DFT results

Crystal; Symmetry; System; Method; Remark; Result
ordered Sc1.5In0.5N; P63/mmc; -; DFT (r2SCAN); -; "isochoric heat capacity (50 K) 9.3 J/(mol K); isochoric heat capacity (100 K) 26.1 J/(mol K); isochoric heat capacity (200 K) 50.4 J/(mol K); isochoric heat capacity (298 K) 61.5 J/(mol K); isochoric heat capacity (600 K) 71.1 J/(mol K); isochoric heat capacity (1000 K) 73.5 J/(mol K)"
TlMg3N; Pm-3m; -; DFT (r2SCAN); -; "lowest optical phonon at the zone centre (negative if imaginary) 133.7 cm⁻¹; mean linear thermal expansion coefficient at 300 K 14.88 10⁻⁶/K; mean Grüneisen parameter at 300 K 1.562; heat capacity at constant pressure at 300 K 113.45 J/(mol K); entropy at 298.15 K 139.70 J/(mol K)"
AuLa4AsS2; P2/m; -; r2SCAN+rVV10; -; "energy above hull 79 meV/atom; cohesive energy 5.59 eV/atom; states at Fermi level 0.67 per eV per atom; unenhanced Sommerfeld coefficient 12.72 mJ/(mol K²); density 6.75 g/cm³; formation energy with spin-orbit coupling -1.852 eV/atom"
Ta2Cr2MoFe; C2/m; -; PBEsol+DMFT; -; electronic heat capacity coefficient γ 33.330 mJ/(mol K²)
GaAgRuLa2; P21/m; -; DFT (r2SCAN); -; "energy above hull 93 meV/atom; cohesive energy 4.37 eV/atom; states at Fermi level 0.60 per eV per atom; unenhanced Sommerfeld coefficient 7.05 mJ/(mol K²); density 7.49 g/cm³"
Hf3MgN4; Pm-3m; -; r2SCAN, harmonic; -; "ratio of the lowest phonon gap's upper edge to its lower (1 if there is no gap) by r2SCAN 1.54; zero-point energy by r2SCAN 65.2 meV per atom; vibrational entropy at 298 K by r2SCAN 156.0 J/(mol K)"
SnCr3Ge2; P6/mmm; -; PBEsol+DMFT; -; electronic heat capacity coefficient γ 21.138 mJ/(mol K²)
ScWMoO6; P-31c; -; r2SCAN+U; -; "isochoric heat capacity (50 K) 18.9 J/(mol K); isochoric heat capacity (100 K) 57.6 J/(mol K); isochoric heat capacity (200 K) 127.8 J/(mol K); isochoric heat capacity (298 K) 166.5 J/(mol K); isochoric heat capacity (600 K) 206.1 J/(mol K); isochoric heat capacity (1000 K) 217.8 J/(mol K)"
CoNiSi4; R-3m; -; DFT (r2SCAN); -; "energy above hull 0.0 meV/atom; cohesive energy 5.10 eV/atom; states at Fermi level 0.17 per eV per atom; unenhanced Sommerfeld coefficient 2.40 mJ/(mol K²); density 5.03 g/cm³"
B30Ti70 metallic glass; -; -; DFT (r2SCAN); a learned potential made the glass; "states at Fermi level 0.83 per eV per atom; bare Sommerfeld coefficient 2.4 ×10⁻⁴ k_B/K per atom"
Cr2Ta3; I4/mmm; biaxially strained by +1.2% in the (001) plane; PBEsol+DMFT; -; electronic heat capacity coefficient γ 16.065 mJ/(mol K²)
Mo2Ca3O7; Cc; -; r2SCAN+U; -; "isochoric heat capacity (50 K) 28 J/(mol K); isochoric heat capacity (100 K) 95 J/(mol K); isochoric heat capacity (200 K) 192 J/(mol K); isochoric heat capacity (298 K) 238 J/(mol K); isochoric heat capacity (600 K) 281 J/(mol K); isochoric heat capacity (1000 K) 293 J/(mol K)"